DFT results

formula & symmetry & theory & net spin moment μ$_S$ from a spin-orbit calculation [μB per formula unit] \\
\hline
La3PtSi2 & Pnma & DFT-r2SCAN & 0.83 \\
monoclinic Ba$_6$Bi$_2$PS & P2$_1$/c & r²SCAN+rVV10 & 0.96 \\